Calculated properties

Crystal; Space group; Case; Method; Remark; Result
MoNiAl2; Fm-3m; -; MACE-MPA-0 (machine-learned potential); -; lowest optical phonon at the zone centre (negative if imaginary) 154.4 cm⁻¹
Mg2ScNi3; P4/mmm; -; MACE-MPA-0 (machine-learned potential); -; lowest optical phonon at the zone centre (negative if imaginary) 105.3 cm⁻¹
MgLaYAl; F-43m; -; HISS; -; lowest optical phonon at the zone centre (negative if imaginary) 145.0 cm⁻¹
RbMgP3O6; R3; -; r²SCAN; -; "lowest optical phonon at the zone centre (negative if imaginary) 75.48 cm⁻¹; mean electronic relative permittivity 2.826; long-wavelength refractive index (mean over directions) 1.681; birefringence (extraordinary less ordinary index) 0.083"
GaAlWO6; P-31c; -; BEEF-vdW; -; lowest optical phonon at the zone centre (negative if imaginary) 99.32 cm⁻¹
CaZrN2; R-3m; -; r²SCAN; -; "lowest optical phonon at the zone centre (negative if imaginary) 132.3 cm⁻¹; mean lattice thermal conductivity at 300 K 13.34 W/(m K); lattice thermal conductivity across the c axis at 300 K 15.31 W/(m K); lattice thermal conductivity along the c axis at 300 K 9.398 W/(m K); mean lattice thermal conductivity at 300 K with a single isotope of each element 13.71 W/(m K)"
In5P3As2; C2; -; PET-OMAD-S (machine-learned potential); -; lowest optical phonon at the zone centre (negative if imaginary) 64.68 cm⁻¹
SiSn; P63mc; -1.5% biaxial strain in the (0001) plane, other dimensions held; GGA-PBEsol; -; lowest optical phonon at the zone centre (negative if imaginary) 34.33 cm⁻¹
YNi4GaAl2; R-3m; -; MACE-MPA-0 (machine-learned potential); -; lowest optical phonon at the zone centre (negative if imaginary) 96.05 cm⁻¹
Y3IrAg2; P-3m1; -; GGA-PBEsol; -; lowest optical phonon at the zone centre (negative if imaginary) 64.21 cm⁻¹
In2GaAsPSb; Cm; +2.25% shear strain between [100] and [010]; r²SCAN; -; lowest optical phonon at the zone centre (negative if imaginary) 50.10 cm⁻¹
TiSnS4; P3m1; biaxially strained by -3% in the (0001) plane, cell otherwise fixed; r2SCAN+D3(BJ); -; lowest optical phonon at the zone centre (negative if imaginary) 30.02 cm⁻¹
PtNi5; P-6m2; biaxially strained by -0.75% in the (0001) plane; MEAM (force field); -; lowest optical phonon at the zone centre (negative if imaginary) 56.90 cm⁻¹
Ga2InAsSb2; Imm2; +3% uniaxial strain parallel to [001]; r²SCAN; -; lowest optical phonon at the zone centre (negative if imaginary) 47.56 cm⁻¹
GaVO4 (gallium vanadate); Cmcm; -; GGA-PBEsol; -; "lowest optical phonon at the zone centre (negative if imaginary) 148.9 cm⁻¹; mean electronic relative permittivity 4.454; long-wavelength refractive index (mean over directions) 2.110"
Ba2IrH5; I4mm; -; GGA-PBEsol; -; lowest optical phonon at the zone centre (negative if imaginary) 85.56 cm⁻¹
Fe3CoNi3; R3m; -; GGA-PBEsol; -; lowest optical phonon at the zone centre (negative if imaginary) 31.25 cm⁻¹
AgSbSn; Amm2; -; GGA-PBEsol; -; lowest optical phonon at the zone centre (negative if imaginary) 39.59 cm⁻¹
Sn2SSeTe2; P3m1; biaxially strained by +2% in the (0001) plane; rVV10; doubtful: it relaxed to a cell whose proportions differ from the given one's by over 8%; lowest optical phonon at the zone centre (negative if imaginary) 16.11 cm⁻¹
In2Ga2PSbAs2; Pm; on the lattice of In2Al2PSbAs2; GGA-PBEsol; -; lowest optical phonon at the zone centre (negative if imaginary) 49.37 cm⁻¹
Hf2Se (dihafnium selenide); P6_3/mmc; -; CHGNet 0.3.0 (machine-learned potential); -; lowest optical phonon at the zone centre (negative if imaginary) 28.82 cm⁻¹
CdPd2Cu; Fm-3m; -; r²SCAN; -; lowest optical phonon at the zone centre (negative if imaginary) 138.0 cm⁻¹
Sn3SeTe2; P-3m1; -; r²SCAN; -; lowest optical phonon at the zone centre (negative if imaginary) -49.05 cm⁻¹
CaO2 (calcium peroxide); Immm; biaxially strained by -2.25% in the (100) plane; r²SCAN; -; "lowest optical phonon at the zone centre (negative if imaginary) 230.6 cm⁻¹; mean lattice thermal conductivity at 300 K 20.05 W/(m K); mean lattice thermal conductivity at 300 K with a single isotope of each element 20.29 W/(m K)"
LiCuSc2Se4; I-42m; -; HSE06; -; lowest optical phonon at the zone centre (negative if imaginary) 60.25 cm⁻¹
Cs2CaS2; Ibam; -; GGA-PBEsol; -; "lowest optical phonon at the zone centre (negative if imaginary) 25.81 cm⁻¹; mean electronic relative permittivity 3.667; long-wavelength refractive index (mean over directions) 1.915"
Co2PtPdSi2; P4mm; uniaxial ε_[110] = +2.25%, ε⊥ = 0; PET-OMat-S (machine-learned potential); -; lowest optical phonon at the zone centre (negative if imaginary) 77.37 cm⁻¹
Sc2S3 (scandium(III) sulfide); P2_1/m; -; r²SCAN; -; "lowest optical phonon at the zone centre (negative if imaginary) 75.80 cm⁻¹; mean lattice thermal conductivity at 300 K 4.758 W/(m K); mean lattice thermal conductivity at 300 K with a single isotope of each element 4.772 W/(m K)"
C15 TaCr2; -; +1% uniaxial strain parallel to [111]; GGA-PBEsol; -; lowest optical phonon at the zone centre (negative if imaginary) 150.5 cm⁻¹
CsLiGeF6; P312; in the RbLiGeF6 lattice; r²SCAN; -; "lowest optical phonon at the zone centre (negative if imaginary) 54.82 cm⁻¹; mean electronic relative permittivity 2.006; long-wavelength refractive index (mean over directions) 1.416; birefringence (extraordinary less ordinary index) 0.010"
Ge5STe4; C2/m; -; SevenNet-l3i5 (machine-learned potential); -; lowest optical phonon at the zone centre (negative if imaginary) -89.87 cm⁻¹
GeSi10C; P3m1; biaxially strained by -3% in the (0001) plane, cell otherwise fixed; GFN1-xTB (tight binding); -; lowest optical phonon at the zone centre (negative if imaginary) 51.89 cm⁻¹